Calculated properties

Formula	Symmetry	Theory	Remark	Result
Ge1 Li2 Se3	Cm, no. 8	MACE-MPA-0 (machine-learned potential)	-	unit cell volume (Z = 4) 592.1 Å³; volume per atom 24.67 Å³
Cd2 Hg1 Te4 Zn1	P-42m, no. 111	DFT (PBEsol)	-	volume of the conventional unit cell 259.1 Å³; number of formula units Z 1; volume per atom 32.38 Å³
Co1 F4 Li1	P2<sub>1</sub>/c, no. 14	DFT (PBE)	not the ground state	volume of the unit cell (Z = 2) 135.7 Å³; volume per atom 11.31 Å³
B3 Co4 Fe3	P6<sub>3</sub>mc, no. 186	r2SCAN meta-GGA	-	unit cell volume (Z = 2) 185.6 Å³